First-principles data

crystal; space group; method; result
Pb₂Ge₂S₃Se; R3̄m, No. 166; PET-OMAD-S (machine-learned potential); "unit-cell volume (hexagonal axes) 548.3 Å³; number of atoms in the cell 24"
Ir₃Se₈; R3̄, No. 148; MACE-MPA-0 (machine-learned potential); unit-cell volume (hexagonal axes, 33 atoms) 665.9 Å³